Calculated properties

r2SCAN meta-GGA gives the (11-1) surface of CuAlTeSe (space group Cc) (ending in Se over Al and, on the other side, ending in Cu over Se and Cu) an averaged surface energy E_surf of 0.45 J/m^2 and an average isotropic surface stress (positive = tensile) of -0.3 N/m.
r2SCAN meta-GGA gives MnCoGe (space group Pnma) a mean coefficient of linear thermal expansion at 1000 K of 14.1 ppm/°C.
r2SCAN+rVV10 predicts that MgTaSbO6 (space group Pbcn) has a theoretical density of 7.08 g/cc, an energy relative to competing phases of 15 meV per atom and a cohesion energy of 5.93 eV/atom.
HSE06 hybrid DFT gives monoclinic Ag5Se2Cl (space group C2/m, No. 12) (ε_biax = +2.4% in the (001) plane) a lattice parameter a of 7.197 Å, a b of 7.338 Å, a c-axis lattice parameter of 7.914 Å, a theoretical density of 6.594 g/cc, a mean NN distance of 2.627 Å and a shortest center-to-vertex distance in the Ag coordination polyhedron of 2.515 Å.
r2SCAN with spin–orbit coupling gives negative charge carriers (e⁻) in triclinic BaSrYNbO6 (space group P-1, No. 2) a thermoelectric power (TEP) at 900 K with doping of 1e+18 per cubic centimetre of -770 uV/K, a thermoelectric power (TEP) at 900 K with doping of 1e+19 per cubic centimetre of -571 uV/K, a thermoelectric power (TEP) at 900 K with doping of 1e+20 per cubic centimetre of -374 uV/K and a thermoelectric power (TEP) at 900 K with doping of 1e+21 per cubic centimetre of -183 uV/K.
r2SCAN+rVV10 predicts that SrRhBi2 (space group P4/nmm) has a mean Bader charge on strontium atoms of 1.37 e, a mean Bader charge on rhodium atoms of -0.63 e and a mean Bader charge on bismuth atoms of -0.37 e.
r2SCAN meta-GGA predicts that tetragonal LaMgGeF (space group P4/nmm, No. 129) has a single-crystal elastic constant C11 of 155 GPa, a single-crystal elastic constant C12 of 30.3 GPa, a single-crystal elastic constant C13 of 51.9 GPa, a single-crystal elastic constant C33 of 105 GPa, a single-crystal elastic constant C44 of 55.6 GPa and a single-crystal elastic constant C66 of 47.9 GPa.
HSE12s predicts that tetragonal MgSc2Rh intermetallic (space group P4/mmm, No. 123) has a K0 of 75 GPa.
r2SCAN meta-GGA gives chalcopyrite CuInS2 (space group I-42d, No. 122) a mean onsite force constant of the copper atoms of 56 N/m, a mean onsite force constant of the indium atoms of 153 N/m and a mean onsite force constant of the sulfur atoms of 142 N/m.
r2SCAN+rVV10 gives a two-dimensional (2D) nanosheet of trigonal Pb2GeBr6 (space group P-31m, No. 162) (2-layer) an E_vac − E_CBM of 4.0 eV.
r2SCAN+rVV10 predicts that cubic Cs2B12Cl12 (space group Fm-3, No. 202) has a volume of 24 A^3/atom.
r2SCAN with spin–orbit coupling gives triclinic C20H32O2Si4 (space group P-1, No. 2) a spin splitting of the valence band of 0.00 meV, a valence-band linear Rashba/Dresselhaus spin-splitting coefficient of 0.00 eV Å, a spin splitting of the conduction band of 0.00 meV and a conduction band spin splitting parameter αc of 0.00 eV Å.